Computed values

Q: What does r²SCAN give for Ba2O7PdSi2 [#113]?
A: The net magnetic moment per f.u. is 2.00 μ_B.

Q: What does GGA-PBEsol give for Fe2Pb2Sm [#139] (remark: another spin order may be lower)?
A: The net magnetic moment per f.u. is 10.67 μ_B.